Formula  Symmetry  System  Theory  Remark  Result
MgSc₆Sb₂  P6̄2m, no. 189  -  r2SCAN meta-GGA  -  unscreened plasma energy of the conduction electrons 1.99 eV; minimum Drude plasma frequency over polarization directions 1.48 eV; lowest plasmon energy ħω_pl 14.25 eV; solar-weighted absorptance of an optically thick sample 52 %; VLT (10 nm film) 38 %; energy width ΔE of the hyperbolic window 0.00 eV
La2Sb2O7  P1  -  r2SCAN shifted to the HSE06 gap  -  principal refractive index at 589 nm (31° from b) 2.07; index of refraction at 589 nm for light polarized 26° from the c-axis 2.11; index of refraction at 29° to the a-axis for a wavelength of 589 nm 2.12
Ba2Pd4SnGe3  P-4m2  -  r2SCAN meta-GGA  -  absorptive part of the interband relative permittivity at 0.5 eV 59; absorptive part of the interband relative permittivity at 0.75 eV 51; absorptive part of the interband relative permittivity at 1 eV 34; absorptive part of the interband relative permittivity at 1.25 eV 26; absorptive part of the interband relative permittivity at 1.5 eV 25; absorptive part of the interband relative permittivity at 2 eV 11
YPSe₄  P1̄, no. 2  electron carriers  HSE06 + spin-orbit coupling  -  Seebeck coefficient (1e+18 cm⁻³ doping, 300 K) -527 μV K⁻¹; Seebeck coefficient (1e+19 cm⁻³ doping, 300 K) -330 μV K⁻¹; Seebeck coefficient (1e+20 cm⁻³ doping, 300 K) -149 μV K⁻¹; Seebeck coefficient (1e+21 cm⁻³ doping, 300 K) -39 μV K⁻¹
Co₃Mn  P6₃/mmc, no. 194  -  PBEsol+DMFT  -  maximum PM-phase persistent d-shell moment 1.171 μB; max. instantaneous d moment 2.354 μB; quasi-particle mass in units of the bare band mass 1.916
HgAg₂SiTe₄  I4̄2m, no. 121  -  HSE06+D3  -  calculated energy gap 0.8 eV
MgBa₂As₂  Cmc2₁, no. 36  -  r2SCAN and r2SCAN+rVV10  signs depend on the cell's orientation  electronic EO coefficient r33^el -1.13 pm/V; electronic EO coefficient r23^el 0.50 pm/V; electronic EO coefficient r42^el 0.47 pm/V; electronic EO coefficient r13^el 0.72 pm/V; electronic EO coefficient r51^el 0.70 pm/V
ZnCu₂Sr  R3̄m, no. 166  -  r2SCAN meta-GGA  -  absorptive part of the interband relative permittivity at 3 eV 4.2; absorptive part of the interband relative permittivity at 5 eV 3.7
Ta₂C(0001) (P3̄m1)/GaN(0001)B (P6₃mc), fit 3  -  -  r2SCAN+rVV10 with HSE06 band edges  this method failed a lab check: a barrier's change between two metals on one substrate  n-type SBH 0.168 eV; p-type SBH 3.03 eV
Mg2AsPO7  Cm  -  r2SCAN meta-GGA  -  energy separation ΔE to the next valence band 0.23 eV
Mg3ZnO4  P-43m  interstitial Zn, in the growth that favours it most  r2SCAN with HSE06 band edges  -  defect formation energy with EF halfway between the VBM and CBM 1.75 eV
Ti₂CeLaO₆  Pmn2₁, no. 31  -  HSE06 hybrid DFT  -  largest unsigned sphere-projected magnetic moment among cerium sites 0.95 μB; largest unsigned sphere-projected magnetic moment among titanium sites 0.67 μB